Simulation summary

## NaCo5S8 (space group C2/m)
r2SCAN results
cobalt 3d occupation number per atom: 7.7
occupied Co 3d band centre relative to the VBM: -1.97 eV
sulfur 3p occupation number per atom: 4.6
occupied S 3p band centre relative to the VBM: -3.93 eV

## HgCd2F6 (space group P42/mnm)
r2SCAN shifted to the HSE06 gap results
RI at 589 nm (polarization ⊥ c): 1.59
RI at 589 nm (along c): 1.62

## Al2SrBa (space group Amm2, orthorhombic)
r2SCAN results
spectral reflectance R(λ) at 450 nm: 41 %
spectral reflectance R(λ) at 550 nm: 42 %
spectral reflectance R(λ) at 633 nm: 43 %
spectral reflectance R(λ) at 650 nm: 44 %

## Fe8HfSc3 (space group R3m, rhombohedral)
r2SCAN results
remark: metallic, and in good metals electrons carry most of the heat
Pugh ratio (K/G): 1.76
longitudinal sound velocity: 5.77 km/s
transverse acoustic velocity: 3.28 km/s
mean acoustic wave velocity: 3.65 km/s
Debye temperature: 445 K
κ_L,min: 1.2 W/(m·K)